Ga5Sc3O12 (P2_1, monoclinic) / r2SCAN, averaged at 300 K / average effective mass of holes 9.10 mₑ
α-LiAlO2 (R-3m) / a calculation of effective masses (r2SCAN on HSE06's structure, without spin-orbit coupling) / average effective mass of holes 1.89 mₑ / electron effective mass for density of states calculations 0.54 mₑ / minimum directional electron effective mass 0.48 mₑ / largest principal value of the conduction-band effective mass tensor 0.72 mₑ / interband spacing to the next-higher band at the electron band edge 1.90 eV / hole DOS mass 7.71 mₑ
BiAcOS2 (C2/m, monoclinic) / r2SCAN, averaged at 300 K / average effective mass of holes 2.49 mₑ
In4Cd5Ag2Se12 (I-4, tetragonal) / r2SCAN+rVV10, averaged at 300 K / average effective mass of holes 0.95 mₑ
CdMgCaN2 (P3m1, trigonal) / r2SCAN, averaged at 300 K / average effective mass of holes 1.42 mₑ
Bi2Br3Cl3 (R32, rhombohedral) / r2SCAN+rVV10, averaged at 300 K / average effective mass of holes 0.42 mₑ
TlOCN (Ima2, orthorhombic) / r2SCAN, averaged at 300 K / average effective mass of holes 0.78 mₑ
V2Tl2Cs2O7 (P-3m1, trigonal) / r2SCAN, averaged at 300 K / average effective mass of holes 0.74 mₑ